{"formula": "tungsten tin telluride WSnTe4", "sg": "P3m1, no. 156", "xc": "rVV10", "cell volume V [Å³]": 183.1, "number of atoms in the cell": 6, "volume per atom [Å³]": 30.51}
{"formula": "NiAs-type TiSb", "sg": "P63/mmc, no. 194", "xc": "DFT-r2SCAN", "volume of the unit cell [Å³]": 88.28, "number of formula units Z": 2, "volume per atom [Å³]": 22.07}
{"formula": "copper zinc oxide CuZnO2", "sg": "I41/amd, no. 141", "xc": "DFT-r2SCAN", "unit cell volume (16 atoms) [Å³]": 153.1, "volume per atom [Å³]": 9.572}
{"formula": "chalcopyrite ZnGeAs2", "sg": "I-42d, no. 122", "xc": "DFT-r2SCAN", "conventional cell volume [Å³]": 359.3, "number of atoms in the cell": 16, "volume per atom [Å³]": 22.45}
{"formula": "Ni-Cu-Al compound NiCu2Al3", "sg": "P-3m1, no. 164", "xc": "MACE-MPA-0 (machine-learned potential)", "unit-cell volume [Å³]": 75.95, "number of atoms in the cell": 6, "volume per atom [Å³]": 12.66}
{"formula": "cesium beryllium fluoride CsBeF3", "sg": "Pnma, no. 62", "xc": "HSE06+D3", "unit cell volume (20 atoms) [Å³]": 357.8}
{"formula": "InB5As6", "sg": "Pm, no. 6", "xc": "DFT-PBE", "unit-cell volume [Å³]": 195.3, "number of formula units Z": 1}
{"formula": "double perovskite RuYBa2O6", "xc": "DFT-r2SCAN", "unit cell volume (40 atoms) [Å³]": 582.8, "volume per atom [Å³]": 14.57}
{"formula": "Mn2Os2Al", "sg": "I4/mmm", "xc": "DFT-r2SCAN", "volume of the unit cell (10 atoms) [Å³]": 135.1}
{"formula": "indium gallium zinc oxide InGaZnO4", "sg": "Imma, no. 74", "xc": "DFT-PBEsol", "cell volume V [Å³]": 322.6, "number of atoms in the cell": 28}
{"formula": "GeSi3C3Sn", "sg": "P3m1, no. 156", "xc": "PET-MAD-S 1.6 (machine-learned potential)", "unit cell volume [Å³]": 111.8, "number of atoms in the cell": 8}
{"formula": "KV2O13I3", "sg": "Ima2, no. 46", "xc": "HSE06+D3", "unit cell volume (Z = 4) [Å³]": 1100, "volume per atom [Å³]": 14.47}
{"formula": "nickel molybdenum aluminum boride NiMoAlB2", "sg": "C2/m, no. 12", "xc": "DFT-r2SCAN", "unit cell volume [Å³]": 210.4, "number of atoms in the cell": 20}
{"formula": "lutetium oxide Lu2O3", "sg": "Cmcm, no. 63", "xc": "MACE-MPA-0 (machine-learned potential)", "conventional cell volume [Å³]": 250.5, "number of formula units Z": 4}
{"formula": "paraelectric RbH2PO4", "sg": "I-42d, no. 122", "xc": "optB88-vdW", "conventional cell volume (Z = 4) [Å³]": 412.8}
{"formula": "strontium gold copper germanide SrAuCuGe2", "sg": "I-4m2, no. 119", "xc": "DFT-r2SCAN", "volume of the conventional unit cell [Å³]": 199.6, "number of atoms in the cell": 10}
{"formula": "lead tantalum oxide PbTaO4", "sg": "Cc, no. 9", "xc": "r²SCAN+rVV10", "cell volume (Z = 8) [Å³]": 639.4, "volume per atom [Å³]": 13.32}
{"formula": "W3MoS8", "sg": "Imm2", "xc": "PET-OMAD-S+D3(BJ) (machine-learned potential)", "cell volume V [Å³]": 395.2, "number of formula units Z": 2}
{"formula": "WYCa5O7F5", "sg": "P1, no. 1", "xc": "r²SCAN+rVV10", "volume of the unit cell (Z = 1) [Å³]": 256.7}
{"formula": "magnesium tin mercury sulfide MgSnHg2S4", "sg": "I-42m, no. 121", "xc": "PET-OMAD-S (machine-learned potential)", "unit cell volume (Z = 2) [Å³]": 420.1}
{"formula": "cesium rubidium lithium phosphide Cs3RbLi2P2", "sg": "Pm, no. 6", "xc": "r²SCAN+SOC", "unit cell volume [Å³]": 276.5, "number of formula units Z": 1, "volume per atom [Å³]": 34.56}
{"formula": "Ni-Au-Ag-In compound NiAuAgIn", "sg": "I-4m2, no. 119", "xc": "DFT-PBEsol", "volume of the unit cell (8 atoms) [Å³]": 127.6}
{"formula": "NbHf3C2Si2", "sg": "P3m1, no. 156", "xc": "DFT-PBEsol", "conventional cell volume (Z = 1) [Å³]": 117.8, "volume per atom [Å³]": 14.72}
{"formula": "wurtzite InN", "xc": "revPBE", "unit-cell volume (Z = 2) [Å³]": 67.01}
{"formula": "rubidium sodium sulfide RbNaS", "sg": "P4/nmm, no. 129", "xc": "DFT-r2SCAN", "unit-cell volume [Å³]": 168.1, "number of atoms in the cell": 6}
{"formula": "Ag-Ni-Au compound Ag2NiAu", "sg": "P4/mmm, no. 123", "xc": "DFT (LDA)", "unit cell volume [Å³]": 58.40, "number of atoms in the cell": 4, "volume per atom [Å³]": 14.60}
{"formula": "Mg2ZnAl", "sg": "P4mm", "xc": "DFT (LDA)", "unit cell volume (Z = 1) [Å³]": 70.83}
{"formula": "Ti-Pt compound TiPt5", "sg": "Cmmm, no. 65", "xc": "HISS", "conventional cell volume (Z = 2) [Å³]": 178.3}
{"formula": "magnesium zinc sulfide MgZn2S3", "sg": "Cmc21, no. 36", "xc": "r²SCAN+rVV10", "unit cell volume [Å³]": 489.4, "number of formula units Z": 4}
{"formula": "platinum gold cobalt silicide PtAu2CoSi4", "sg": "Pm, no. 6", "xc": "DFT-PBEsol", "unit cell volume (Z = 1) [Å³]": 119.0, "volume per atom [Å³]": 14.88}
{"formula": "yttrium silver indium hydride YAg2InH8", "sg": "I-4, no. 82", "xc": "DFT-PBEsol", "unit cell volume (Z = 2) [Å³]": 249.7}
{"formula": "cadmium telluride CdTe", "sg": "C2, no. 5", "xc": "MACE-MPA-0 (machine-learned potential)", "unit cell volume [Å³]": 386.1, "number of formula units Z": 6}